| compound | symmetry | theory | result |
|---|---|---|---|
| V₂Al₅ | P4/mbm, no. 127 | r2SCAN | unit cell volume (14 atoms) 224.4 Å³ |
| Cs3AgTe2 | Cmcm | r2SCAN | unit cell volume 1124 Å³; number of atoms in the cell 24 |
| Zr₂PtRu₃Si₄ | P4̄m2, no. 115 | vdW-DF2 | unit cell volume (10 atoms) 169.5 Å³ |
| CuRuMoNi | F-43m | PET-OMat-S (machine-learned potential) | unit cell volume 211.6 Å³; number of atoms in the cell 16; volume per atom 13.23 Å³ |